Simulation summary

Crystal, Symmetry, Case, Theory, Remark, Result
tetragonal CaZnSiGeN4, "I-4, tetragonal", -, hybrid DFT (HSE06), -, theoretical smallest direct gap 3.960 eV
Cu2FeAlO4, P-3m1, -, PET-OMat-S (machine-learned potential), -, elastic constant C44 29.70 GPa; polycrystalline Poisson's ratio ν (Hill average) 0.287; polycrystalline longitudinal sound velocity 6.638 km/s; S-wave velocity of the polycrystalline material 3.626 km/s; θ_D^el 550.7 K
2H-MoSe2, P63/mmc, "W on Mo's site, in the growth that favours it most", r²SCAN+rVV10 with HSE06 band edges, further charges may be stable, formation energy in the 0 charge state with the Fermi level at the valence band maximum 0.01 eV
rhombohedral La2Rh3Al, "R-3m, rhombohedral", "neutral interstitial hydrogen, 24-site supercell", OFR2, -, electronic DOS in a window of about ±0.4 eV centered on the Fermi energy 0.445 states/eV per atom
tetragonal Al3P2As, "I-4m2, tetragonal", "biaxial ε_∥ = +1%, (001) plane", DFT (PBEsol), -, total energy per atom referenced to zero strain 1.515 meV per atom; avg. in-plane stress (+ = tension) 1.156 GPa
C4H5LiO2, C2/c, holes, HSE06 with spin–orbit coupling, -, 300 K Seebeck coefficient when doped to 1e+18 carriers per cubic centimeter 602 μV K⁻¹; 300 K Seebeck coefficient when doped to 1e+19 carriers per cubic centimeter 405 μV K⁻¹; 300 K Seebeck coefficient when doped to 1e+20 carriers per cubic centimeter 216 μV K⁻¹
orthorhombic FeBSe3, "Pnma, orthorhombic", -, r²SCAN+rVV10, -, magnetization M 0.0 μB/atom
triclinic BiTeS4, "P1, triclinic", -, r²SCAN+rVV10, -, magnetization M 0.0 μB/atom
Ba2LaInS5, Cmc21, -, hybrid DFT (HSE06), -, theoretical E_g (direct) 2.54 eV; theoretical electronic band gap E_g with SOC included 2.52 eV
orthorhombic TaNbMn, "Imma, orthorhombic", -, DFT (r2SCAN), without LO-TO splitting, highest phonon wavenumber at q = 0 (without LO–TO splitting) 354 cm-1
orthorhombic AgCd2GaS4(010)/monoclinic Ag2ZnSiS4(010), -, -, r²SCAN+rVV10, -, work of separation (WoS) 0.907 J/m^2; smallest cross-interface atomic separation 2.31 Å; potential step due to the interface dipole 0.152 eV
hexagonal YPt2Sn, "P63/mmc, hexagonal", -, DFT (PBEsol), -, average volume per atom 20 Å³ per atom
hexagonal Sc2CBi, "P63/mmc, hexagonal", -, DFT (r2SCAN), -, electronic DOS at the Fermi energy 0.28 per eV per atom
La3PS2, P-3m1, -, r²SCAN+rVV10, -, mean energy of the filled sulfur 3p states measured from the Fermi level -4.55 eV
Cs2HgF, C2/m, -, hybrid DFT (HSE06), -, theoretical band-gap energy 0.0 eV
monoclinic LiBiP4O12, "C2/c, monoclinic", -, hybrid DFT (HSE06), -, average volume per atom 13 Å³ per atom
Hf2NbRh5, Pbam, -, DFT (r2SCAN), -, Im ε_inter at ħω = 0.5 eV 80; Im ε_inter at ħω = 0.75 eV 50; Im ε_inter at ħω = 1 eV 38; Im ε_inter at ħω = 1.25 eV 31; Im ε_inter at ħω = 1.5 eV 27; Im ε_inter at ħω = 2 eV 23
HfSeS, P3m1, at 600 K, r²SCAN+rVV10, -, κ_lat 4.8 W/(m·K); κ_L (isotopically pure) 4.8 W/(m·K); lattice thermal conductivity of a polycrystal with 100 nm grains 3.1 W/(m·K); thermal diffusivity of the lattice 2.8 mm²/s; C_V/V 1.71 MJ/(m³ K); heat-capacity-weighted mean anharmonic linewidth relative to frequency (%) 6.6
PdSnS, Pca21, electrons, r²SCAN with spin–orbit coupling, "The undoped crystal's own electrons and holes change the coefficient by 10 μV/K or more up to 10¹⁸ per cm³ at 300 K, up to 10¹⁹ at 600 K and up to 10²⁰ at 900 K, and the second set's often at heavier doping and lower temperature too. Those values hang on the gap, and on giving electrons and holes the same relaxation time. r2SCAN usually makes a gap too narrow. HSE06 gives these bands a gap of 0.33 eV", 600 K Seebeck coefficient when doped to 1e+18 carriers per cubic centimeter -90 μV K⁻¹; 600 K Seebeck coefficient when doped to 1e+19 carriers per cubic centimeter -153 μV K⁻¹; 600 K Seebeck coefficient when doped to 1e+20 carriers per cubic centimeter -181 μV K⁻¹; 600 K Seebeck coefficient when doped to 1e+21 carriers per cubic centimeter -72 μV K⁻¹
monoclinic Mg5MnSe6, "C2/m, monoclinic", -, DFT (r2SCAN), -, E_above_hull 20 meV per atom; energy of cohesion 3.61 eV/atom; theoretical density 4.40 g cm⁻³
Cs2Ag2HfS4, C222, -, r²SCAN+rVV10, -, phonon cutoff frequency 370 cm-1; centroid of the phonon DOS 148 cm-1; equivalent Debye temperature for the first phonon frequency moment 284 K; width of the largest phonon bandgap 91 cm-1; zero-point energy (ZPE) 27.5 meV per atom; specific heat at constant volume at 298 K 0.268 kJ/(kg K)
In2AlGa3Se6, P1, P1 order, rev-vdW-DF2, -, formation energy per atom -0.5 eV/atom
BaBi2Al2O7, R32, "-3% uniaxial strain along [0001], other dimensions held", SevenNet-0 (machine-learned potential), -, total energy per atom referenced to zero strain 4.013 meV per atom; uniaxial stress (tension positive) -2.336 GPa
rhombohedral Na2LiAcBr6, "R3, rhombohedral", -, r²SCAN+rVV10, -, electron effective mass m_n* (density of states) 0.46 m_0; N_C (300 K) 7.8e+18 cm^-3; energy of the next conduction band above the lowest one 0.45 eV; valence-band hole effective mass 6.4 m_0; hole density-of-states effective mass 9.3 m_0; valence-band effective DOS at 300 K 7.1e+20 cm^-3